Calculated properties

La₅HgTe₄ (I4/m) | r2SCAN+rVV10 | number of electrons in occupied 5s states per Te atom: 1.6 | centre of gravity of the occupied Te 5s states with respect to the Fermi energy: -12.06 eV | number of electrons in occupied 5p states per Te atom: 4.4 | centre of gravity of the occupied Te 5p states with respect to the Fermi energy: -3.80 eV
BiCo₂GaO₅ (Pbca) | r2SCAN+U+rVV10 | maximum atomic magnetic moment μ_max: 2.46 Bohr magnetons | μ_0M_s: 0.00 T | FM stabilisation energy against the most favourable competing order: -46 meV per magnetic atom
Rb₃YNp₂Se₆ (C2/m) | r2SCAN+rVV10 | m_e* along b: 0.36 m_0 | effective electron mass at 9° to the a* axis: 0.53 m_0 | m_e* (9° from [001]): 0.74 m_0
Y₃Cu₂ (Cmmm) | r2SCAN | real part ε_1 of the complex permittivity for 633 nm light: -5.4 | imaginary dielectric function ε_2(633 nm): 13
InGeO₃ (P3̄1m) | mTASK | average electron effective mass: 0.26 m_0
C₄₀H₂₀F₈N₄O₈ (P1̄) | r2SCAN+rVV10 | avg. Bader vol. (C): 9.2 Å^3 | avg. Bader vol. (H): 5.1 Å^3 | avg. Bader vol. (O): 16.8 Å^3 | avg. Bader vol. (N): 14.1 Å^3 | avg. Bader vol. (F): 15.3 Å^3
La₃Ir₂Sn₇ (Cmmm) | r2SCAN | La 5d PDOS at E_F (states/eV/La atom): 0.55 | La 4f PDOS at E_F (states/eV/La atom): 0.12 | Ir 5d PDOS at E_F (states/eV/Ir atom): 0.52 | Sn 5s PDOS at E_F (states/eV/Sn atom): 0.047 | Sn 5p PDOS at E_F (states/eV/Sn atom): 0.31
LaIr₃P (I4mm), Mössbauer hyperfine parameters of 193Ir | r2SCAN | mean isomer shift δ with respect to metallic iridium: 0.27 mm/s